Within DFT-r2SCAN, a neutral vacancy on the chromium sublattice in CrPt₆Sb (space group P4/mmm) (32-atom cell) is found to have a density of states within about 0.4 eV of the Fermi energy of 0.815 states/eV per atom, a spin polarization near the Fermi level of 35.55 %, a net μ_spin per cell of 11.42 Bohr magnetons and a highest spin moment of any atom of 3.341 Bohr magnetons. Within DFT-r2SCAN, Mo₂IrNi (space group Pmmm) is found to have a density of states within about 0.4 eV of the Fermi energy of 0.726 states/eV per atom. Substitutional selenium on the tellurium site (next to 3 Ag and 1 Te) in Ag₂Te₂S (space group P1̄) (1 in 12) was studied in optPBE-vdW, where its density of states within about 0.4 eV of the Fermi energy equals 0.398 states/eV per atom. Within vdW-DF2, YRh₂Al₂ (space group Fmmm) is found to have a density of states within about 0.4 eV of the Fermi energy of 0.537 states/eV per atom.